Simulation summary

Li2RaGeS4 (I-42m) | r2SCAN | cell volume V: 377.4 Å³ | number of formula units Z: 2 | volume per atom: 23.59 Å³